First-principles data

formula, symmetry, system, method, remark, result
KMnN2, "Cmce, no. 64", -, r²SCAN, -, net moment 0.00 μB/atom
CuAuGa2O4, P-6m2, interstitial H, r2SCAN with HSE06 band edges, -, unpaired electrons (charge +1) 0.00; unpaired electrons (charge 0) 1
LiNbO3-type ZnSnO3, -, "V_Zn defect, optimal growth conditions for forming the defect", r2SCAN with HSE06 band edges, further charges may be stable, formation energy with Fermi level in mid gap 3.71 eV
NaTl3Ce2Se6, "C2/m, no. 12", -, r2SCAN+rVV10, -, mean Bader charge (Na) 0.86 e; mean Bader charge (Tl) 0.56 e; mean Bader charge (Ce) 1.83 e; mean Bader charge (Se) -1.03 e